Task: estimate the derived from AMSET without the carriers' screening of phonons (r²SCAN's bands fitted to HSE06's, with spin-orbit coupling), and from the phonons' Boltzmann equation (r²SCAN+rVV10) result for cubic Ca3PbSe4 (Pm-3m).
Answer: peak figure of merit with electrons at 600 K for the lattice scaled from 300 K 0.0313

Task: estimate the derived from AMSET without the carriers' screening of phonons (r²SCAN's bands fitted to HSE06's, with spin-orbit coupling), and from the phonons' Boltzmann equation (r²SCAN) result for Na2AuP (C2/c).
Answer: peak figure of merit with electrons at 600 K for the lattice scaled from 300 K 0.24